Simulation summary

Pt$_3$Co (space group Pm-3m) by rVV10 → unit cell volume (Z = 1) 60.38 Å³
CSi$_9$ (space group Imm2) by DFT (LDA) → volume of the conventional unit cell (Z = 2) 347.0 Å³
CoZrSc$_4$ (space group P4/mmm) by DFT (r2SCAN) → volume of the conventional unit cell 130.7 Å³, number of formula units Z 1
Ca(BF4)3 (space group P63/m) by DFT (r2SCAN) → unit cell volume 400.3 Å³, number of formula units Z 2, volume per atom 12.51 Å³
trigonal Te (space group P3121) by PBEsol+D3 → unit-cell volume (3 atoms) 95.90 Å³
PuNiHgO$_6$ (space group C2/c) by r2SCAN+U → volume of the unit cell 496.4 Å³, number of formula units Z 4
V$_2$Ga$_4$O$_9$ (space group C2/m) by r2SCAN+U → volume of the conventional unit cell 645.0 Å³, number of atoms in the cell 60
CaZnO2 (space group P4/mmm) by DFT (r2SCAN) → unit cell volume 47.16 Å³, number of formula units Z 1
TiScP$_2$ (space group R-3m) by MACE-MPA-0 (machine-learned potential) → conventional cell volume (hexagonal axes) 200.4 Å³, number of formula units Z 3
Y-124 (Y-124) by BEEF-vdW → unit cell volume 423.9 Å³, number of formula units Z 2
CeLaN$_3$ (space group Cmcm) by DFT (r2SCAN) → unit-cell volume (Z = 4) 304.4 Å³, volume per atom 15.22 Å³
L12 Pd$_3$Ti (space group Pm-3m) by HSE12s → volume of the conventional unit cell 58.40 Å³, number of atoms in the cell 4, volume per atom 14.60 Å³
MgMnTe2 (space group P-4m2) by MACE-MPA-0 (machine-learned potential) (remark: not the ground state) → unit cell volume 135.1 Å³, number of formula units Z 1
NbTi$_2$HfN$_4$ (space group P-6m2) by DFT-PBEsol → conventional cell volume 81.13 Å³, number of formula units Z 1
Al$_3$In$_2$P$_5$ (space group I-4m2) by r2SCAN+rVV10 → unit cell volume (20 atoms) 446.0 Å³
Al$_6$Cu$_2$NiPt (space group P3m1) by PET-OMat-S (machine-learned potential) → volume of the unit cell 150.0 Å³, number of formula units Z 1
Zn$_2$Be$_3$S$_3$Se$_2$ (space group R3m) by DFT (r2SCAN) → unit cell volume (hexagonal axes, 30 atoms) 529.7 Å³
zinc-blende aluminum monophosphide (space group F-43m) by GFN1-xTB (tight binding) → conventional cell volume 172.1 Å³, number of atoms in the cell 8
Ag$_3$Ta (space group P4/mmm) by DFT-PBEsol → unit cell volume (4 atoms) 68.59 Å³
MnMg$_{22}$Cu$_2$O$_{28}$ (space group C2/m) by r2SCAN+U → conventional cell volume (106 atoms) 1028 Å³
paraelectric strontium bismuth tantalum oxide (space group I4/mmm) by DFT (r2SCAN) → cell volume V (28 atoms) 376.3 Å³
Mo2Ge (space group P-31m) by DFT (LDA) (remark: doubtful: it relaxed to a cell whose proportions differ from the given one's by over 8%) → conventional cell volume 160.7 Å³, number of formula units Z 3, volume per atom 17.86 Å³
C$_{13}$H$_{10}$N$_4$S$_5$ (space group C2) by rVV10 → unit cell volume (64 atoms) 784.7 Å³
AlAuSe$_2$ (space group P6$_3$/mmc) by PBEsol+D3 → conventional cell volume 177.1 Å³, number of atoms in the cell 8